Simulation summary

With DFT (r2SCAN), we obtain for orthorhombic Ti4BN2 (Cmcm, orthorhombic) a net moment of 0.00 μB/formula unit.
With DFT (r2SCAN), we obtain for rhombohedral lead technetium oxide (PbTc2O6) (R-3m, rhombohedral) a net magnetic moment of 0.00 μB per formula unit.